Calculated properties

Calculations on Cu3Ta7O19 (copper tantalum oxide) [P-1] with r2SCAN+U yield a volume of the conventional unit cell (29 atoms) of 343.6 Å³ and a volume per atom of 11.85 Å³.
Calculations on A15 Cr3Ge with mBEEF yield a cell volume V (8 atoms) of 91.23 Å³.